Tl3InSe4 in I-42m, temperature: 300 | r2SCAN+rVV10 | lattice thermal conductivity along c at 300 K by the Boltzmann equation in r2SCAN 0.96 W/(m K)